First-principles data

1. TlRhTaLi (space group F-43m): PET-OMat-S+D3(BJ) (machine-learned potential) conventional cell volume 251.7 Å³, number of atoms in the cell 16
2. ScN (space group P-6m2): PBEsol cell volume V (Z = 1) 22.99 Å³
3. ordered Sn1.5Ge0.5C (space group P3m1): revPBE+D3(BJ) volume of the unit cell 237.3 Å³, number of atoms in the cell 12
4. VZr3P4 (space group P3m1): PET-OMat-S (machine-learned potential) cell volume 139.7 Å³, number of atoms in the cell 8
5. Al3SbAs2 (space group P3m1): PET-OMat-S+D3(BJ) (machine-learned potential) unit cell volume 148.8 Å³, number of formula units Z 1
6. Nb2BaF6 (space group P-31m): LDA unit cell volume (Z = 1) 127.4 Å³
7. SnGeSSe3 (space group P2_1/m): rVV10 (remark: doubtful: it relaxed to a cell whose proportions differ from the given one's by over 8%) unit cell volume 295.0 Å³, number of formula units Z 2
8. K2PtAs (space group Cmcm): r2SCAN volume of the conventional unit cell (Z = 4) 436.0 Å³